Calculated properties

According to DFT-r2SCAN, BaSiB2Se6 (space group P1) has a largest linear electro-optic coefficient of 3.31 pm/V, a (n³r)_max of 51.4 pm/V and a maximum electro-optic figure of merit n³r/ε (ε along the field) of 4.84 pm/V.

At the DFT-r2SCAN level, ZnGe(SO4)3 (space group R3c) shows a largest linear electro-optic coefficient of 0.62 pm/V, a (n³r)_max of 2.76 pm/V and a maximum electro-optic figure of merit n³r/ε (ε along the field) of 0.37 pm/V.

According to DFT-r2SCAN, CaBiO3 (space group R3) has a largest linear electro-optic coefficient of 7.35 pm/V, a (n³r)_max of 74.8 pm/V and a maximum electro-optic figure of merit n³r/ε (ε along the field) of 4.18 pm/V.

At the r2SCAN and r2SCAN+rVV10 level, AgGaSnSe4 (space group I-4) shows a largest linear electro-optic coefficient of 6.73 pm/V, a (n³r)_max of 143 pm/V and a maximum electro-optic figure of merit n³r/ε (ε along the field) of 13.9 pm/V.

At the DFT-r2SCAN level, ordered CdSiAs0.5P1.5 (space group C2) shows a largest linear electro-optic coefficient of 4.07 pm/V, a (n³r)_max of 129 pm/V and a maximum electro-optic figure of merit n³r/ε (ε along the field) of 10.3 pm/V.

At the DFT-r2SCAN level, PbB2O3F2 (space group P31m) shows a largest linear electro-optic coefficient of 5.21 pm/V, a (n³r)_max of 30.6 pm/V and a maximum electro-optic figure of merit n³r/ε (ε along the field) of 2.78 pm/V.

According to r2SCAN and r2SCAN+rVV10, MoO2Br2 (space group Cc) has a largest linear electro-optic coefficient of 15.4 pm/V, a (n³r)_max of 189 pm/V and a maximum electro-optic figure of merit n³r/ε (ε along the field) of 22.1 pm/V.

According to DFT-r2SCAN, half-Heusler LiGaSi has a largest linear electro-optic coefficient of 0.29 pm/V, a (n³r)_max of 21.1 pm/V, a maximum electro-optic figure of merit n³r/ε (ε along the field) of 1.06 pm/V and an optical index n of 4.167.

According to DFT-r2SCAN, ordered Sr0.25Ca0.75SnO3 (space group Pm) has a largest linear electro-optic coefficient of 0.29 pm/V, a (n³r)_max of 2.27 pm/V and a maximum electro-optic figure of merit n³r/ε (ε along the field) of 0.16 pm/V.

At the DFT-r2SCAN level, silver sodium nitrite (NaAg(NO2)2) (space group Fdd2) shows a largest linear electro-optic coefficient of 5.73 pm/V, a (n³r)_max of 35.0 pm/V and a maximum electro-optic figure of merit n³r/ε (ε along the field) of 8.35 pm/V.

At the r2SCAN and r2SCAN+rVV10 level, W3MoSe2S6 (space group P-6m2) shows a largest linear electro-optic coefficient of 0.17 pm/V, a (n³r)_max of 8.92 pm/V and a maximum electro-optic figure of merit n³r/ε (ε along the field) of 0.64 pm/V.

According to DFT-r2SCAN, Sn2(PO4)Cl (space group Ama2) has a largest linear electro-optic coefficient of 5.24 pm/V, a (n³r)_max of 47.9 pm/V and a maximum electro-optic figure of merit n³r/ε (ε along the field) of 3.72 pm/V.

At the r2SCAN and r2SCAN+rVV10 level, BaZnGeSe4 (space group Ama2) shows a largest linear electro-optic coefficient of 4.77 pm/V, a (n³r)_max of 64.8 pm/V and a maximum electro-optic figure of merit n³r/ε (ε along the field) of 7.32 pm/V.

At the DFT-r2SCAN level, CuNbO3 (space group P2_1/c) shows a largest linear electro-optic coefficient of 0.00 pm/V, a (n³r)_max of 0.00 pm/V and a maximum electro-optic figure of merit n³r/ε (ε along the field) of 0.00 pm/V.

According to r2SCAN and r2SCAN+rVV10, La3CuSiSe7 (space group P6_3) has a largest linear electro-optic coefficient of 0.73 pm/V, a (n³r)_max of 14.8 pm/V and a maximum electro-optic figure of merit n³r/ε (ε along the field) of 0.96 pm/V.

According to DFT-r2SCAN, LaY15O24 (space group C2) has a largest linear electro-optic coefficient of 0.20 pm/V, a (n³r)_max of 1.49 pm/V and a maximum electro-optic figure of merit n³r/ε (ε along the field) of 0.11 pm/V.

At the DFT-r2SCAN level, TiFeRuSi (space group F-43m) shows a largest linear electro-optic coefficient of 0.58 pm/V, a (n³r)_max of 77.3 pm/V, a maximum electro-optic figure of merit n³r/ε (ε along the field) of 1.50 pm/V and an optical index n of 5.113.

At the r2SCAN and r2SCAN+rVV10 level, niobium oxytribromide (NbOBr3) (space group P-42_1m) shows a largest linear electro-optic coefficient of 0.72 pm/V, a (n³r)_max of 7.21 pm/V and a maximum electro-optic figure of merit n³r/ε (ε along the field) of 0.84 pm/V.

At the DFT-r2SCAN level, potassium plumbate (K2PbO3) (space group Cmc2_1) shows a largest linear electro-optic coefficient of 3.31 pm/V, a (n³r)_max of 22.4 pm/V and a maximum electro-optic figure of merit n³r/ε (ε along the field) of 2.79 pm/V.

At the DFT-r2SCAN level, chalcopyrite-type CuPN2 shows a largest linear electro-optic coefficient of 1.54 pm/V, a (n³r)_max of 23.1 pm/V and a maximum electro-optic figure of merit n³r/ε (ε along the field) of 2.24 pm/V.

According to r2SCAN and r2SCAN+rVV10, ordered Cd0.5Zn0.5Te0.5Se0.5 (space group I2_12_12_1) has a largest linear electro-optic coefficient of 4.18 pm/V, a (n³r)_max of 80.7 pm/V and a maximum electro-optic figure of merit n³r/ε (ε along the field) of 7.80 pm/V.

According to DFT-r2SCAN, zinc selenide (ZnSe) (space group R3m) has a largest linear electro-optic coefficient of 2.73 pm/V, a (n³r)_max of 43.9 pm/V and a maximum electro-optic figure of merit n³r/ε (ε along the field) of 4.58 pm/V.